Calculated properties

We ran r²SCAN with spin–orbit coupling on holes in AlGaSbAs (R3m) (remark: The undoped crystal's own electrons and holes change the coefficient by 10 μV/K or more up to 10¹⁹ per cm³ at 300 K, up to 10¹⁹ at 600 K and up to 10²⁰ at 900 K, and the second set's often at heavier doping and lower temperature too. Those values, of which some even have their sign reversed, hang on the gap, and on giving electrons and holes the same relaxation time. r2SCAN usually makes a gap too narrow. HSE06 gives these bands a gap of 0.04 eV) and found that its highest power factor over relaxation time (with a coefficient of at least 100 microvolt per K, 300 K) is 3.3 ×10¹⁰ W/(m K² s), its highest power factor over relaxation time (with a coefficient of at least 100 microvolt per K, 600 K) is 12 ×10¹⁰ W/(m K² s) and its highest power factor over relaxation time (with a coefficient of at least 100 microvolt per K, 900 K) is 28 ×10¹⁰ W/(m K² s).

We ran r²SCAN with HSE06 band edges on the point defect In_Cd in GaCdCuS3 (Cm) (in the growth that favours it most) and found that its formation energy with Fermi level at valence band top (charge +1) is -0.59 eV, its formation energy with Fermi level at valence band top (charge 0) is 0.81 eV and its formation energy with Fermi level at valence band top (charge -1) is 2.79 eV.

When Ga5Cu2La5 (C2/m) is calculated with r2SCAN, the states at the Fermi level per eV per atom of its element (La 5d) is 0.88, the states at the Fermi level per eV per atom of its element (La 4f) is 0.10, the states at the Fermi level per eV per atom of its element (Cu 3d) is 0.13, the states at the Fermi level per eV per atom of its element (Ga 4s) is 0.015 and the states at the Fermi level per eV per atom of its element (Ga 4p) is 0.68.

When HgGeF3 (P-1) is calculated with r²SCAN+rVV10, the formation energy is -1.93 eV per atom.